DFT results

Task: estimate the r2SCAN result for tetragonal In5Se (P4/mmm).
Answer: CIE 1976 lightness 91, CIELAB a* (+ red, − green) 1, CIELAB b* 1 and CIE 1976 a,b chroma 1